First-principles data

Task: estimate the PBEsol+DMFT result for Co$_{2}$Zr$_{8}$N (C2/m, #12) (+1.2% uniaxial strain along [010]).
Answer: electronic specific-heat coefficient γ 29.93 mJ/(mol K²)

Task: estimate the PBEsol+DMFT result for Al$_{4}$Co$_{5}$Ti (P4/mmm, #123).
Answer: electronic specific-heat coefficient γ 21.86 mJ/(mol K²)

Q: What does PBEsol+DMFT give for Rh$_{3}$V$_{2}$ (Immm, #71)?
A: The electronic specific-heat coefficient γ is 16.140 mJ/(mol K²).

Task: estimate the PBEsol+DMFT result for FeBSi (C2/m, #12).
Answer: electronic specific-heat coefficient γ 14.538 mJ/(mol K²)

Q: What does PBEsol+DMFT give for CaLaTi2O6 (R32)?
A: The electronic specific-heat coefficient γ is 12.39 mJ/(mol K²).

Q: What does PBEsol+DMFT give for gamma′-AlNi$_{3}$ (+3.6% biaxial strain in the (110) plane, other dimensions held)?
A: The electronic specific-heat coefficient γ is 24.296 mJ/(mol K²).
Experiment gives unstrained AlNi3 (Cu3Au type, Pm-3m) a Sommerfeld coefficient of 10.74 ×10⁻⁴ k_B/K per atom (zero field, fit with T^2 ln T spin-fluctuation term, heat capacity).

Task: estimate the PBEsol+DMFT result for Ga$_{2}$Ir$_{2}$Fe$_{2}$AlZr (P$\bar{4}$m2, #115).
Answer: electronic specific-heat coefficient γ 10.496 mJ/(mol K²)

Task: estimate the PBEsol+DMFT result for Heusler AlCu$_{2}$Ti.
Answer: electronic specific-heat coefficient γ 4.480 mJ/(mol K²)

Q: What does PBEsol+DMFT give for TaVCTe$_{2}$ (P3m1, #156) (on the lattice of VTaCSe2)?
A: The electronic specific-heat coefficient γ is 4.175 mJ/(mol K²).

Q: What does PBEsol+DMFT give for NbCo2Ga (Fm-3m)?
A: The electronic specific-heat coefficient γ is 26.556 mJ/(mol K²).

Q: What does PBEsol+DMFT give for Ti$_{2}$Se$_{3}$ (R$\bar{3}$m, #166) (+1% uniaxial strain along [11-20])?
A: The electronic specific-heat coefficient γ is 8.150 mJ/(mol K²).

Q: What does PBEsol+DMFT give for MoWTaTi (Cmm2, #35)?
A: The electronic specific-heat coefficient γ is 11.964 mJ/(mol K²).

Q: What does PBEsol+DMFT give for Ta2CrRu (Fm-3m)?
A: The electronic specific-heat coefficient γ is 3.416 mJ/(mol K²).

Task: estimate the PBEsol+DMFT result for Cu$_{2}$Cd$_{4}$S$_{5}$O (C2/m, #12) (at 10 GPa).
Answer: electronic specific-heat coefficient γ 3.14 mJ/(mol K²)

Q: What does PBEsol+DMFT give for Co4In3Ge (Pmmm)?
A: The electronic specific-heat coefficient γ is 51.392 mJ/(mol K²).

Q: What does PBEsol+DMFT give for Zr5Mo2 (I4/mmm)?
A: The electronic specific-heat coefficient γ is 26.754 mJ/(mol K²).

Q: What does PBEsol+DMFT give for Ga$_{2}$Mn$_{2}$YC (P4/mmm, #123) (-3% uniaxial strain along [100], other dimensions held)?
A: The electronic specific-heat coefficient γ is 44.490 mJ/(mol K²).

Task: estimate the PBEsol+DMFT result for RuMoWV (110) (F$\bar{4}$3m, #216) (4.3 Å film).
Answer: electronic specific-heat coefficient γ 10.800 mJ/(mol K²)

Task: estimate the PBEsol+DMFT result for SnNiRhLaSb (P4/nmm, #129).
Answer: electronic specific-heat coefficient γ 7.485 mJ/(mol K²)

Task: estimate the PBEsol+DMFT result for MoTa$_{2}$Si$_{2}$ (P4/mbm, #127).
Answer: electronic specific-heat coefficient γ 7.515 mJ/(mol K²)

Q: What does PBEsol+DMFT give for Fe$_{2}$Pr (Fd$\bar{3}$m, #227)?
A: The electronic specific-heat coefficient γ is 45.93 mJ/(mol K²).

Q: What does PBEsol+DMFT give for Mn$_{4}$Pt$_{3}$ (R3, #146) (at 10 GPa) (remark: not the ground state)?
A: The electronic specific-heat coefficient γ is 94.43 mJ/(mol K²).

Q: What does PBEsol+DMFT give for Al$_{4}$Rh$_{2}$Fe (I4/mmm, #139)?
A: The electronic specific-heat coefficient γ is 11.697 mJ/(mol K²).

Task: estimate the PBEsol+DMFT result for RhCo$_{3}$Ru (R3m, #160).
Answer: electronic specific-heat coefficient γ 50.00 mJ/(mol K²)

Q: What does PBEsol+DMFT give for Ga$_{2}$NiRuCa (I$\bar{4}$m2, #119)?
A: The electronic specific-heat coefficient γ is 3.145 mJ/(mol K²).

Q: What does PBEsol+DMFT give for IrFeLaSi$_{2}$ (I$\bar{4}$m2, #119)?
A: The electronic specific-heat coefficient γ is 7.110 mJ/(mol K²).

Q: What does PBEsol+DMFT give for Ni$_{2}$Ca$_{2}$O$_{5}$ (P4/mmm, #123) (+3.6% biaxial strain in the (110) plane) (remark: doubtful: differences from other cells or methods may come from unequal k-meshes, smearings or other settings)?
A: The electronic specific-heat coefficient γ is 24.336 mJ/(mol K²).

Task: estimate the PBEsol+DMFT result for LiPdZr (Fmm2, #42).
Answer: electronic specific-heat coefficient γ 6.369 mJ/(mol K²)

Q: What does PBEsol+DMFT give for TaNi2Al3 (P4/mmm)?
A: The electronic specific-heat coefficient γ is 5.124 mJ/(mol K²).

Task: estimate the PBEsol+DMFT result for the (11-20) surface of CoNi2Zn (R-3m) (3.8 Å film).
Answer: electronic specific-heat coefficient γ 112.40 mJ/(mol K²)

Task: estimate the PBEsol+DMFT result for PtV$_{5}$ (Cmmm, #65) (on the lattice of V5Ni).
Answer: electronic specific-heat coefficient γ 14.502 mJ/(mol K²)

Q: What does PBEsol+DMFT give for Zn$_{4}$Pt$_{5}$Ni (P4/mmm, #123)?
A: The electronic specific-heat coefficient γ is 19.28 mJ/(mol K²).